Computed values

* rhombohedral silver bismuth sulfide (Ag3BiS3) (space group R3c): r²SCAN + spin-orbit coupling r2SCAN+SOC band gap 0.79 eV
* CaAsSe3 (space group P21/c): r²SCAN + spin-orbit coupling r2SCAN+SOC band gap 1.73 eV
* monoclinic KUO3I (space group P21/m): r²SCAN + spin-orbit coupling r2SCAN+SOC band gap 1.05 eV
* triclinic cesium gallium hydride (CsGaH3) (space group P-1): r²SCAN + spin-orbit coupling r2SCAN+SOC band gap 3.71 eV
* C12H9ClN4Pt (space group C2/c): r²SCAN + spin-orbit coupling r2SCAN+SOC band gap 2.65 eV
* monoclinic silicon disulfide (space group P21/c): r²SCAN + spin-orbit coupling r2SCAN+SOC band gap 3.58 eV